ScHfZnGa (P4mm)
functional: DFT (r2SCAN)
mean Bader charge (Sc): 1.39 e
mean Bader charge (Hf): 1.01 e
mean Bader charge (Zn): -1.12 e
mean Bader charge (Ga): -1.28 e

C10H12Br6N4O (Fdd2, #43)
functional: r2SCAN+rVV10
mean Bader charge (C): 0.31 e
mean Bader charge (H): 0.39 e
mean Bader charge (O): -1.24 e
mean Bader charge (N): -1.25 e
mean Bader charge (Br): -0.26 e

LaNi10Si2 (Immm, #71)
functional: DFT (r2SCAN)
mean Bader charge (La): 1.42 e
mean Bader charge (Ni): -0.19 e
mean Bader charge (Si): 0.23 e

TiCoIrSn (F-43m, #216)
functional: DFT (r2SCAN)
mean Bader charge (Ti): 1.47 e
mean Bader charge (Co): -0.13 e
mean Bader charge (Ir): -1.77 e
mean Bader charge (Sn): 0.43 e

Sc2Ni5B4 (C2)
functional: DFT (r2SCAN)
mean Bader charge (Sc): 1.63 e
mean Bader charge (Ni): -0.28 e
mean Bader charge (B): -0.47 e

Nb4GaSiC2 (P-6m2)
functional: DFT (r2SCAN)
mean Bader charge (Nb): 1.32 e
mean Bader charge (Ga): -0.70 e
mean Bader charge (Si): -0.90 e
mean Bader charge (C): -1.85 e

LaPd3S4 (Pm-3n, #223)
functional: DFT (r2SCAN)
mean Bader charge (La): 1.92 e
mean Bader charge (Pd): 0.30 e
mean Bader charge (S): -0.71 e

NaPb2PuBr8 (P-1, #2)
functional: r2SCAN+U
mean Bader charge (Na): 0.89 e
mean Bader charge (Pb): 1.24 e
mean Bader charge (Pu): 1.97 e
mean Bader charge (Br): -0.67 e

C26H36N2O4 (P-1, #2)
functional: r2SCAN+rVV10
mean Bader charge (C): 0.20 e
mean Bader charge (H): 0.06 e
mean Bader charge (O): -1.18 e
mean Bader charge (N): -1.29 e

La3CO2 (Immm, #71)
functional: DFT (r2SCAN)
mean Bader charge (La): 1.65 e
mean Bader charge (C): -2.03 e
mean Bader charge (O): -1.46 e

Eu5Sn3H (I4/mcm, #140)
functional: DFT (r2SCAN)
mean Bader charge (Eu): 1.24 e
mean Bader charge (Sn): -1.80 e
mean Bader charge (H): -0.78 e

Ba2MgCl6 (P21/c, #14)
functional: r2SCAN+rVV10
mean Bader charge (Ba): 1.62 e
mean Bader charge (Mg): 1.73 e
mean Bader charge (Cl): -0.83 e

Mg5Zn (P4/mmm)
functional: DFT (r2SCAN)
mean Bader charge (Mg): 0.38 e
mean Bader charge (Zn): -1.92 e

HfRhPt6 (P4/mmm)
functional: DFT (r2SCAN)
mean Bader charge (Hf): 2.00 e
mean Bader charge (Rh): 0.27 e
mean Bader charge (Pt): -0.38 e

WO3N2H4 (P3221, #154)
functional: r2SCAN+U+rVV10
mean Bader charge (W): 3.07 e
mean Bader charge (O): -1.08 e
mean Bader charge (N): -0.83 e
mean Bader charge (H): 0.46 e

Y2PtZn2 (C2/m, #12)
functional: DFT (r2SCAN)
mean Bader charge (Y): 1.64 e
mean Bader charge (Pt): -1.88 e
mean Bader charge (Zn): -0.70 e

KFeTc2O8 (C2/m, #12)
functional: r2SCAN+U
mean Bader charge (K): 0.89 e
mean Bader charge (Fe): 1.64 e
mean Bader charge (Tc): 2.50 e
mean Bader charge (O): -0.94 e

titanium(IV) carbonate (P21/c, #14)
functional: DFT (r2SCAN)
mean Bader charge (Ti): 2.45 e
mean Bader charge (C): 2.44 e
mean Bader charge (O): -1.22 e

Ti4C3 (C2/m, #12)
functional: DFT (r2SCAN)
mean Bader charge (Ti): 1.51 e
mean Bader charge (C): -2.02 e

La10C4I15 (P-1, #2)
functional: r2SCAN+rVV10
mean Bader charge (La): 1.61 e
mean Bader charge (C): -1.41 e
mean Bader charge (I): -0.70 e

ScNi4Al3 (R-3m, #166)
functional: DFT (r2SCAN)
mean Bader charge (Sc): 1.51 e
mean Bader charge (Ni): -1.60 e
mean Bader charge (Al): 1.64 e

Pb2AsAt (R-3m, #166)
functional: r2SCAN+rVV10
mean Bader charge (Pb): 0.72 e
mean Bader charge (As): -0.95 e
mean Bader charge (At): -0.48 e

ordered Hf0.2Ti0.8In (P4/mmm, #123)
functional: DFT (r2SCAN)
mean Bader charge (Hf): 0.75 e
mean Bader charge (Ti): 0.88 e
mean Bader charge (In): -0.85 e

Zn2MnN3 (Cmc21, #36)
functional: DFT (r2SCAN)
mean Bader charge (Zn): 1.16 e
mean Bader charge (Mn): 1.64 e
mean Bader charge (N): -1.32 e